amorphous In79Ga21 oxide
functional: r²SCAN+rVV10
remark: a learned potential made the glass
harmonic vibrational heat capacity per unit mass at 100 K: 0.170 J/(g K)
harmonic vibrational heat capacity per unit mass at 150 K: 0.247 J/(g K)
harmonic vibrational heat capacity per unit mass at 200 K: 0.306 J/(g K)
harmonic vibrational heat capacity per unit mass at 250 K: 0.349 J/(g K)
harmonic vibrational heat capacity per unit mass at room temperature: 0.379 J/(g K)
harmonic vibrational heat capacity per unit mass at 400 K: 0.417 J/(g K)

amorphous SiAlON (31.4 at.% Si, 8.9 at.% Al, 26.9 at.% O and 32.8 at.% N)
functional: r²SCAN+rVV10
remark: a learned potential made the glass
harmonic vibrational heat capacity per unit mass at 500 K: 0.970 J/(g K)
harmonic vibrational heat capacity per unit mass at 600 K: 1.04 J/(g K)

amorphous Ge26Se61S13
functional: r²SCAN+rVV10
remark: a learned potential made the glass
harmonic vibrational heat capacity per unit mass at 500 K: 0.341 J/(g K)
harmonic vibrational heat capacity per unit mass at 600 K: 0.344 J/(g K)

amorphous Si63Ca37 oxynitride with 40% N
functional: r²SCAN+rVV10
remark: a learned potential made the glass
harmonic vibrational heat capacity per unit mass at 500 K: 0.907 J/(g K)
harmonic vibrational heat capacity per unit mass at 600 K: 0.957 J/(g K)

amorphous Ni-Al-P (20 at.% Al and 16 at.% P, balance Ni)
functional: DFT (r2SCAN)
remark: a learned potential made the glass
harmonic vibrational heat capacity per unit mass at 500 K: 0.499 J/(g K)
harmonic vibrational heat capacity per unit mass at 600 K: 0.505 J/(g K)

amorphous lanthanum hafnium zirconium silicon oxide (Hf/(La+Hf+Zr+Si) = 0.23, Zr/(La+Hf+Zr+Si) = 0.17, Si/(La+Hf+Zr+Si) = 0.07)
functional: r²SCAN+rVV10
remark: a learned potential made the glass
harmonic vibrational heat capacity per unit mass at 100 K: 0.157 J/(g K)
harmonic vibrational heat capacity per unit mass at 150 K: 0.227 J/(g K)
harmonic vibrational heat capacity per unit mass at 200 K: 0.277 J/(g K)
harmonic vibrational heat capacity per unit mass at 250 K: 0.313 J/(g K)
harmonic vibrational heat capacity per unit mass at room temperature: 0.339 J/(g K)
harmonic vibrational heat capacity per unit mass at 400 K: 0.370 J/(g K)

amorphous HfLaON (30.7 at.% Hf, 3.8 at.% La, 62.2 at.% O and 3.3 at.% N)
functional: r²SCAN+rVV10
remark: a learned potential made the glass
harmonic vibrational heat capacity per unit mass at 100 K: 0.118 J/(g K)
harmonic vibrational heat capacity per unit mass at 150 K: 0.173 J/(g K)
harmonic vibrational heat capacity per unit mass at 200 K: 0.216 J/(g K)
harmonic vibrational heat capacity per unit mass at 250 K: 0.248 J/(g K)
harmonic vibrational heat capacity per unit mass at room temperature: 0.271 J/(g K)
harmonic vibrational heat capacity per unit mass at 400 K: 0.301 J/(g K)

amorphous B0.792N0.208:H (23 at.% H, mass density 2.078 g cm⁻³)
functional: r²SCAN+rVV10
remark: a learned potential made the glass
harmonic vibrational heat capacity per unit mass at 500 K: 1.74 J/(g K)
harmonic vibrational heat capacity per unit mass at 600 K: 1.93 J/(g K)

amorphous SiC2.909N0.636 (mass density 2.626 g cm⁻³)
functional: r²SCAN+rVV10
remark: a learned potential made the glass
harmonic vibrational heat capacity per unit mass at 500 K: 1.10 J/(g K)
harmonic vibrational heat capacity per unit mass at 600 K: 1.21 J/(g K)

amorphous As40Te50Se10
functional: r²SCAN+rVV10
remark: a learned potential made the glass
harmonic vibrational heat capacity per unit mass at 100 K: 0.190 J/(g K)
harmonic vibrational heat capacity per unit mass at 150 K: 0.216 J/(g K)
harmonic vibrational heat capacity per unit mass at 200 K: 0.228 J/(g K)
harmonic vibrational heat capacity per unit mass at 250 K: 0.234 J/(g K)
harmonic vibrational heat capacity per unit mass at room temperature: 0.237 J/(g K)
harmonic vibrational heat capacity per unit mass at 400 K: 0.241 J/(g K)

amorphous Sb11Te69Se11S9
functional: r²SCAN+rVV10
remark: a learned potential made the glass
harmonic vibrational heat capacity per unit mass at 500 K: 0.219 J/(g K)
harmonic vibrational heat capacity per unit mass at 600 K: 0.219 J/(g K)

amorphous As45Se55
functional: r²SCAN+rVV10
remark: a learned potential made the glass
harmonic vibrational heat capacity per unit mass at 100 K: 0.225 J/(g K)
harmonic vibrational heat capacity per unit mass at 150 K: 0.269 J/(g K)
harmonic vibrational heat capacity per unit mass at 200 K: 0.290 J/(g K)
harmonic vibrational heat capacity per unit mass at 250 K: 0.301 J/(g K)
harmonic vibrational heat capacity per unit mass at room temperature: 0.307 J/(g K)
harmonic vibrational heat capacity per unit mass at 400 K: 0.314 J/(g K)